DFT results

At the r²SCAN+rVV10 level, the (001) face of cadmium zinc selenide (CdZn3Se4) in P-4m2, #115 (terminated by half a plane of Zn over Se, Zn, Se and Cd) shows an azimuthally averaged tensile surface stress of -0.1 N/m. According to r²SCAN+rVV10, the (010) surface of C7H9Cl4Hg2NO in P-1 (ending in H (out of CNH2) over H, C (out of 3 C), half a plane of C, H, H, CH, half a plane of C, 2 C (out of 3 C), H, CNH (out of CNH2) and O) has an azimuthally averaged tensile surface stress of 0.0 N/m. According to r²SCAN+rVV10, the (100) surface of C22H34Co2N2O20 in P-1 (ending in O (out of CO) over half a plane of H, CO, O, half a plane of H, H, C (out of CO) and C) has an azimuthally averaged tensile surface stress of 0.3 N/m. At the r²SCAN+U+rVV10 level, the (100) face of chromium fluoride (CrF4) in C2/c, #15 (terminated by F over F and CrF) shows an azimuthally averaged tensile surface stress of 0.0 N/m. According to r2SCAN meta-GGA, monoclinic Ti3Bi4O12(010) surface (terminated by O over 3 O) has an azimuthally averaged tensile surface stress of -0.7 N/m. At the r2SCAN meta-GGA level, the (010) face of lanthanum platinum oxide (LaPtO3) in Pbcm, #57 (terminated by LaO2 over Pt) shows an azimuthally averaged tensile surface stress of 1.5 N/m. At the r2SCAN meta-GGA level, the (211) face of iridium germanide (Ir3Ge7) in Im-3m, #229 (terminated by half a plane of Ge over 2 Ge) shows an azimuthally averaged tensile surface stress of 0.6 N/m. At the r2SCAN meta-GGA level, the (001) surface of Mg4Al in Immm (ending in Mg over Mg and Al) shows an azimuthally averaged tensile surface stress of 0.8 N/m. At the r²SCAN+rVV10 level, BeSiSb2(001) surface in I-42d, #122 (terminated by half a plane of Sb over BeSi) shows an azimuthally averaged tensile surface stress of 1.3 N/m. According to r²SCAN+rVV10, N2H8PaF7(100) surface in P2_1/c, #14 (terminated by half a plane of H2F2 over H) has an azimuthally averaged tensile surface stress of 0.1 N/m. According to r2SCAN meta-GGA, the (001) face of calcium chromium nitride (Ca2CrN3) in P-1, #2 (terminated by N over Ca) has an azimuthally averaged tensile surface stress of 0.8 N/m. At the r2SCAN meta-GGA level, the (001) surface of MnCoAs in Pnma (ending in Mn over As) shows an azimuthally averaged tensile surface stress of 1.5 N/m. According to r2SCAN meta-GGA, the (10-10) face of vanadium gallium carbide (V2GaC) in P6_3/mmc, #194 (terminated by half a plane of C over V2Ga) has an azimuthally averaged tensile surface stress of 1.0 N/m. According to r2SCAN meta-GGA, the (11-24) face of sodium beryllium arsenide (NaBeAs) in P6_3/mmc, #194 (terminated by NaBeAs over NaBeAs) has an azimuthally averaged tensile surface stress of 0.2 N/m. At the r2SCAN meta-GGA level, Zr4GeSi(001) surface in P4/mcc, #124 (terminated by half a plane of GeSi over 4 Zr) shows an azimuthally averaged tensile surface stress of 1.5 N/m. At the r2SCAN meta-GGA level, the (010) face of scandium rhodium carbide (Sc3RhC4) in C2/m, #12 (terminated by Sc over 2 C) shows an azimuthally averaged tensile surface stress of 2.1 N/m. At the r²SCAN+U level, the (01-1) face of rhodonite (Mn4CaSi5O15) (terminated by half a plane of O over Mn (out of MnO), O (out of MnO), half a plane of O and Si) shows an azimuthally averaged tensile surface stress of 1.2 N/m. According to r2SCAN meta-GGA, AuBe5-type Cu5Lu(100) surface (terminated by half a plane of Cu over 2 Cu) has an azimuthally averaged tensile surface stress of 0.6 N/m. According to r2SCAN meta-GGA, the (100) face of Mn2CoAl3 intermetallic in P4/mmm, #123 (terminated by half a plane of Al over Mn2Co) has an azimuthally averaged tensile surface stress of 1.3 N/m. According to r2SCAN meta-GGA, Cu2BS3(010) surface in Cc, #9 (terminated by BS2 over Cu) has an azimuthally averaged tensile surface stress of 0.2 N/m. At the r2SCAN meta-GGA level, Zr(10-12) surface in P6_3/mmc, #194 (terminated by Zr over 2 Zr) shows an azimuthally averaged tensile surface stress of 1.5 N/m. At the r2SCAN meta-GGA level, O3-type TiNaS2(10-14) surface (terminated by S over NaTi) shows an azimuthally averaged tensile surface stress of 1.1 N/m. According to r2SCAN meta-GGA, the (10-11) surface of Fe3Ge2 in R-3m (ending in FeGe over Ge) has an azimuthally averaged tensile surface stress of 1.8 N/m. At the r2SCAN meta-GGA level, the (101) surface of LuZrSb in I4/mmm (ending in half a plane of Zr over Lu) shows an azimuthally averaged tensile surface stress of 0.9 N/m.